First-principles data

Ga4SnSb2Se in #121, point defect Si_Ga, growth conditions most conducive to defect formation
functional: r2SCAN+rVV10 with HSE06 band edges
remark: further charges may be stable
formation energy with Fermi level at valence band top (charge +1): 0.73 eV
formation energy with Fermi level at valence band top (charge 0): 1.39 eV

Ba8In8O19 in #8, point defect Va_O, 4b (0.22 0.11 0.26), allowed μi giving the lowest defect E_form
functional: r2SCAN with HSE06 band edges
remark: further charges may be stable; Its formation energy is below zero at every Fermi level, so either the crystal takes up this defect in bulk, or a competing phase that would limit it isn't listed
formation energy with Fermi level at valence band top (charge +2): -1.34 eV
formation energy with Fermi level at valence band top (charge +1): -1.04 eV
formation energy with Fermi level at valence band top (charge 0): -0.12 eV
formation energy with Fermi level at valence band top (charge -1): 2.26 eV
formation energy with Fermi level at valence band top (charge -2): 4.50 eV

ErMoO4F in P21/c, Mg on Er's site, in the growth that favours it most
functional: r2SCAN with HSE06 band edges
remark: further charges may be stable
formation energy with Fermi level at valence band top (charge 0): 2.54 eV
formation energy with Fermi level at valence band top (charge -1): 4.02 eV

monoclinic Y2O3, point defect Cl_O, 2a site (0, 0, 0), most favorable growth conditions for the defect
functional: r2SCAN with HSE06 band edges
formation energy with Fermi level at valence band top (charge +1): -3.33 eV

BaTe in #194, point defect Sb_Te, growth conditions most conducive to defect formation
functional: r2SCAN+rVV10 with HSE06 band edges
formation energy with Fermi level at valence band top (charge +2): 0.85 eV
formation energy with Fermi level at valence band top (charge +1): 0.62 eV
formation energy with Fermi level at valence band top (charge 0): 0.95 eV
formation energy with Fermi level at valence band top (charge -1): 1.80 eV

orthorhombic ZnSiN2 in Pna21, C on N's site, site 4a at 0.11 0.15 0.41, in the growth that favours it most
functional: r2SCAN with HSE06 band edges
formation energy with Fermi level at valence band top (charge 0): 2.57 eV
formation energy with Fermi level at valence band top (charge -1): 4.43 eV

Cu2CdSnSe2S2 in #42, point defect Al_Sn, growth conditions most conducive to defect formation
functional: r2SCAN with HSE06 band edges
formation energy with Fermi level at valence band top (charge 0): 1.01 eV
formation energy with Fermi level at valence band top (charge -1): 1.06 eV

luzonite-type In0.75Ga0.25As in #215, point defect Si_Ga, growth conditions most conducive to defect formation
functional: r2SCAN+rVV10 with HSE06 band edges
formation energy with Fermi level at valence band top (charge +1): -0.24 eV
formation energy with Fermi level at valence band top (charge 0): 0.33 eV

ordered MgSe0.8S0.2 in #71, point defect Fe_Mg, most favourable growth environment for this defect, position 4i, (x, y, z) = (0, 0, 0.2)
functional: r2SCAN with HSE06 band edges
formation energy with Fermi level at valence band top (charge +2): 0.08 eV
formation energy with Fermi level at valence band top (charge +1): -0.25 eV
formation energy with Fermi level at valence band top (charge 0): 0.58 eV
formation energy with Fermi level at valence band top (charge -1): 3.12 eV
formation energy with Fermi level at valence band top (charge -2): 6.57 eV

argutite (GeO2), point defect Cl_O, growth conditions most conducive to defect formation
functional: r2SCAN with HSE06 band edges
remark: further charges may be stable
formation energy with Fermi level at valence band top (charge 0): 4.94 eV

Bi2O2(SeO4) in #68, point defect Mg_Bi, in equilibrium with the host's decomposition products
functional: r2SCAN with HSE06 band edges
formation energy with Fermi level at valence band top (charge +2): 0.24 eV
formation energy with Fermi level at valence band top (charge -1): 3.05 eV

ordered AgGaTe0.5S1.5 in #5, point defect Va_Ag, growth conditions most conducive to defect formation
functional: r2SCAN with HSE06 band edges
remark: further charges may be stable
formation energy with Fermi level at valence band top (charge 0): 0.93 eV
formation energy with Fermi level at valence band top (charge -1): 1.16 eV